We ran r²SCAN+SOC on ThSiS (I4/mmm) (remark: The undoped crystal's own electrons and holes change the coefficient by 10 μV/K or more up to 10²¹ per cm³ at 300 K, up to 10²¹ at 600 K and up to 10²¹ at 900 K, and the second set's often at heavier doping and lower temperature too. Those values hang on the overlap, and on giving electrons and holes the same relaxation time. r2SCAN can close a real gap. HSE06 gives these bands no gap) and found that its undoped electrical conductivity over relaxation time at 300 K is 200 ×10¹⁸ per Ω m s, its undoped electrical conductivity over relaxation time at 600 K is 210 ×10¹⁸ per Ω m s and its undoped electrical conductivity over relaxation time at 900 K is 240 ×10¹⁸ per Ω m s.